With SevenNet-0 (machine-learned potential), we obtain for TaW<sub>2</sub>CN<sub>2</sub> [Cm] a lowest optical phonon at the zone centre (negative if imaginary) of 97.37 cm⁻¹. With DFT (r2SCAN), we obtain for HoCo12B6 [R-3m] a site moments without 4f moments (Ho) of -0.09 μB and a site moments without 4f moments (B) of -0.06 μB.